compound & space group & case & theory & remark & surface energy per unit area [J m-2] \\
\hline
(332) CuMnZr$_{4}$ surface & I422 & - & r2SCAN & - & 1.70 \\
(150) Ag$_{2}$LaSb$_{2}$ surface & Cmcm & - & r²SCAN+rVV10 & - & 0.93 \\
(10$\bar{1}$4) CaGaGe surface & P6$_{3}$/mmc & - & r2SCAN & - & 0.68 \\
(101) GaNiZr$_{4}$ surface & P4/mcc & 6.1 Å thick & PBEsol & - & 1.87 \\
(001) KP$_{2}$S$_{7}$V surface & C2 & top layer half a plane of K, then S & r2SCAN & - & 0.11 \\
chromium disilicide (CrSi$_{2}$) & Fddd & (111)-oriented surface, nonmagnetic calculation & r2SCAN & may be polar & 2.20 \\
(10$\bar{1}$2) AcPtSb surface & P6$_{3}$/mmc & - & r2SCAN & - & 0.81 \\
(11$\bar{2}$0) Al$_{2}$NP surface & R3m & 3.5 Å thick & MACE-MPA-0 (machine-learned potential) & - & 0.64 \\